DFT results

* CaYPd2Si4 (calcium yttrium palladium silicide) in Amm2: DFT (r2SCAN) cell volume V (Z = 2) 291.0 Å³
* Cs2NiF4 (cesium nickel fluoride) in I4/mmm: DFT-PBEsol unit-cell volume (14 atoms) 251.8 Å³
* Lu2HgS4 (lutetium mercury sulfide) in Fd-3m: PBE+D3(BJ) cell volume V (56 atoms) 1343 Å³
* SrGeF4 in P4/nmm: DFT (r2SCAN) unit cell volume 175.4 Å³, number of atoms in the cell 12
* Ta2WO6 (tantalum tungsten oxide) in P4_2/mnm: r²SCAN+U unit cell volume 213.5 Å³, number of formula units Z 2
* ThIrGe2 (thorium iridium germanide) in Cmcm: DFT (r2SCAN) unit cell volume 321.9 Å³, number of atoms in the cell 16
* Ga4TeSe3 in R3m: SevenNet-0+D3(BJ) (machine-learned potential) unit cell volume (hexagonal axes) 1245 Å³, number of formula units Z 6, volume per atom 25.93 Å³
* Li2H4TeO6 in C2/c: r²SCAN+D4 unit-cell volume 430.0 Å³, number of atoms in the cell 52
* monoclinic HfO2 in P2_1/c: vdW-DF-C09 cell volume V 136.2 Å³, number of formula units Z 4
* TiNbC2 (titanium niobium carbide) in Pmm2: optB86b-vdW unit cell volume (Z = 1) 45.02 Å³, volume per atom 11.26 Å³
* tetragonal Na3SbS4 in P-42_1c: revPBE unit cell volume 412.0 Å³, number of atoms in the cell 16
* Na2HPO4 in P21: DFT (r2SCAN) cell volume (Z = 2) 180.5 Å³
* BaCaSn intermetallic in P4/nmm: DFT (r2SCAN) conventional cell volume (Z = 2) 233.9 Å³
* B1 HfN: DFT (LDA) volume of the conventional unit cell (8 atoms) 89.17 Å³
* TaPtAl intermetallic in F-43m: r²SCANh volume of the unit cell (12 atoms) 218.4 Å³
* Ca3MgMnO6 (calcium magnesium manganese oxide) in R-3c: r²SCAN+U cell volume (hexagonal axes, Z = 6) 759.0 Å³